Calculated properties

| crystal | space group | case | theory | result |
|---|---|---|---|---|
| tetragonal Pt9MoMg2 | P4/mmm, no. 123 | - | r2SCAN | states at the Fermi level per eV per atom of its element (Mo 4d) 1.08; states at the Fermi level per eV per atom of its element (Pt 5d) 0.73 |
| monoclinic NaSb5Te8 | P2/m, no. 10 | temperature: 600, bands: hse06, carriers: holes, doping: 19 | perturbation theory (r2SCAN) | electronic permittivity, as AMSET was given it 30.6 |
| SbPO4 | P21/m | - | r2SCAN+rVV10 shifted to the HSE06 gap | refractive index at 589 nm (at 36° from c) 1.81; refractive index at 589 nm (along b) 1.93; refractive index at 589 nm (at 41° from a) 1.93 |
| monoclinic VTiLa2S6 | P2_1/c, no. 14 | - | r2SCAN | mean spins with what they induce (V) 3 μB |
| hexagonal Tc2La2Cl | P6_3/mmc, no. 194 | - | r2SCAN+rVV10 | colour CIELAB (L*) 72; colour CIELAB (a*) 1; colour CIELAB (b*) 1; colour CIELAB (C*) 2 |
| Y5Bi4Se | I4/m | (001) surface, ending in Y5Bi4Se over Y5Bi4Se | r2SCAN+rVV10 | work function 3.57 eV |
| AlSbSe3 | C2/m | on the lattice of AlAsSe3 | MACE-MPA-0+D3(BJ) (machine-learned potential) | lowest optical phonon at the zone centre (negative if imaginary) 37.36 cm⁻¹ |
| monoclinic Cu2BeGeTe2Se2 | C2, no. 5 | - | GW (G₀W₀@r2SCAN) | calculated band gap 0.59 eV |
| rhombohedral ZnPd2PtSc4 | R-3m, no. 166 | - | HISS+SOC | volume 18.1 Å³/atom |
| orthorhombic SnBa2S3F2(001) surface | Pnma, no. 62 | top layer 2 S, then half a layer of Ba and S | r2SCAN | surface energy 0.41 J/m2 |
| tetragonal CuPt4NiFe2 | P4mm, no. 99 | - | r2SCAN | states at the Fermi level per eV per atom of its element (Fe 3d) 0.75; states at the Fermi level per eV per atom of its element (Ni 3d) 1.15; states at the Fermi level per eV per atom of its element (Pt 5d) 0.36; states at the Fermi level per eV per atom of its element (Cu 3d) 0.21 |
| triclinic MnFe3V2P6O24 | P1, no. 1 | - | r2SCAN+U | elastic constant (C45) -1.4 GPa; elastic constant (C46) 6.4 GPa; elastic constant (C56) 15.6 GPa |